At the r2SCAN+rVV10 level, BaSi2As2 (P42mc) (at 600 K) shows a cubic anharmonic force as a percentage of the harmonic force at classical thermal displacements of 26, a four-phonon percentage of the total scattering rate of heat-carrying phonons of 13 and a coherence contribution to lattice thermal conductivity in percent of 14. At the DFT-PBEsol level, the (11-20) surface plane of SnPbSSe (R3m, rhombohedral) (6.3 Å thick film) (remark: doubtful: the cells may differ in a second way, such as a distortion that only some of them made, so their differences needn't come from the stated change) shows a surface EA of 4.00 eV. According to r2SCAN+rVV10, Al2TlCsCl8 (R-3, rhombohedral) has a m* of holes parallel to the (001) plane of 3.9 mₑ and a hole effective mass along the c axis of 48 mₑ. According to r2SCAN+rVV10, Rb2KCaBr5 (Immm) has an effective mass of electrons of 0.43 mₑ. According to DFT-r2SCAN, dilute-limit Ga incorporation in PdNiSi2 (P21/m, monoclinic) (remark: it replaces Si; with a chemical potential of -0.09 eV for the replaced atom) has an enthalpy of solution from the pure element of -0.22 eV. At the DFT-HSE06 level, KHI2 (I4/mcm) (-1.5% biaxial strain in the (001) plane) shows a calculated E_g^dir of 4.718 eV, an energy relative to the unstrained structure of 1.487 meV atom⁻¹ and a mean in-plane stress (negative in compression) of -0.418 GPa. At the r2SCAN+rVV10 level, BiPbCsTe3 (P21/m, monoclinic) shows an energy above the hull (EAH) of 56 meV atom⁻¹, a cohesive energy per atom of 2.93 eV per atom, a ρ_calc of 6.36 g cm⁻³ and a formation energy E_f calculated with spin–orbit coupling (SOC) of -0.545 eV per atom. At the DFT-HSE06 level, the (10-10) surface plane of GaPd2Ba (P63/mmc, hexagonal) (7.6 Å thick film) (remark: doubtful: it includes the strain energy of another functional's geometry) shows a surface formation energy of 0.96 J/m². At the r2SCAN+SOC level, holes in orthorhombic Ag2SO4 (Fddd) shows a peak τ-scaled power factor σS²/τ at 300 K of 19 ×10¹⁰ W/(m K² s), a peak τ-scaled power factor σS²/τ at 600 K of 32 ×10¹⁰ W/(m K² s) and a peak τ-scaled power factor σS²/τ at 900 K of 36 ×10¹⁰ W/(m K² s). According to DFT-r2SCAN, Sn3AlZr12 (P4/mmm, tetragonal) (remark: metallic, and in good metals electrons carry most of the heat) has a ratio of bulk to shear moduli (K/G) of 2.39, a longitudinal sound velocity of 4.83 km/s, a transverse speed of sound of 2.50 km/s, a Debye-averaged speed of sound of 2.80 km/s, a Debye temperature of 298 K and a theoretical minimum κ_L of 0.70 W m⁻¹ K⁻¹. According to DFT-HSE06, Mg(Y) in hexagonal InYO3 (P63cm, hexagonal) (site 2a: 0 0 0) (remark: further charges may be stable) has a (+1/+2) charge transition level above the VBM of 0.73 eV, a (+1/+2) charge transition level below the CBM of 2.86 eV, a (−1/+1) charge transition level above the VBM of 1.08 eV and a (−1/+1) charge transition level below the CBM of 2.51 eV. According to r2SCAN shifted to the HSE06 gap, Mg14CuCaO16 (P4/mmm, tetragonal) has a RI at 589 nm (polarization ⊥ c) of 1.70 and a n (E ∥ c, λ = 589 nm) of 2.08. According to r2SCAN+U, PuAgCsCl6 (P-31c, trigonal) has an energy above the hull (EAH) of 27 meV atom⁻¹ and a ρ_calc of 3.54 g cm⁻³. According to r2SCAN+rVV10 with HSE06 band edges, the InOF(100)/CaCO3(21-34) interface, lattice match 3 has a valence band offset ΔE_v (positive if lower in CaCO3) of -1.02 eV and a conduction band offset ΔE_c (positive if lower in CaCO3) of -5.01 eV. According to r2SCAN+U, FrCrSe2O8 (R-3, rhombohedral) has a net spin moment of 0.25 μB per atom. According to DFT-r2SCAN, Ir4TaY2Ge3 (P-4m2, tetragonal) has an imaginary part of the interband dielectric function at 0.5 eV of 58, an imaginary part of the interband dielectric function at 0.75 eV of 27, an imaginary part of the interband dielectric function at 1 eV of 23, an imaginary part of the interband dielectric function at 1.25 eV of 17, an imaginary part of the interband dielectric function at 1.5 eV of 15 and an imaginary part of the interband dielectric function at 2 eV of 14. According to DFT-r2SCAN, RhSi3As2 (P1, triclinic) has a ΔE_f of -0.29 eV per atom. At the DFT-r2SCAN level, Cs3TaS4 (I-43m) shows a lowest zone-centre optic mode frequency (negative when imaginary) of 27.06 cm^-1, a mean high-frequency relative permittivity of 3.309, a n_avg (long-wavelength limit, mean over directions) of 1.819 and a Δn (n_e − n_o) of 0.000. At the r2SCAN+rVV10 level, Li3Ba2US6 (C2/m) shows an electron effective mass along a of 7.0 mₑ and an effective electron mass in the b direction of 9.4 mₑ. At the r2SCAN+SOC level, the (001) surface plane of Ga5Zn2Ag4 (C2/m, monoclinic) (6.3 Å thick film) (remark: doubtful: it includes the strain energy of another functional's geometry) shows a surface formation energy of 0.84 J/m². At the DFT-r2SCAN level, Pt4TaY2Si3 (P-4m2, tetragonal) shows an orbital-resolved DOS at E_F for Y 4d (eV⁻¹ per Y atom) of 0.70, an orbital-resolved DOS at E_F for Ta 5d (eV⁻¹ per Ta atom) of 0.55, an orbital-resolved DOS at E_F for Pt 5d (eV⁻¹ per Pt atom) of 0.33 and an orbital-resolved DOS at E_F for Si 3p (eV⁻¹ per Si atom) of 0.28. At the DFT-r2SCAN level, La2Ru2CP2 (C2/m) shows a lanthanum electric field gradient (V_zz) of 7.43 ×10²¹ V/m², a quadrupole asymmetry parameter for lanthanum of 0.45, a La quadrupolar coupling constant C_Q (absolute value) of 37.0 MHz, a highest-frequency La NQR line of 7.76 MHz, a ruthenium electric field gradient (V_zz) of -2.49 ×10²¹ V/m² and a quadrupole asymmetry parameter for ruthenium of 0.33. According to DFT-r2SCAN, Ta3ZrN6 (P21/m, monoclinic) has a bulk modulus of 295 GPa. According to r2SCAN+rVV10, YbFr2Br4 (I4/mmm, tetragonal) has a m* of holes parallel to the (001) plane of 47 mₑ.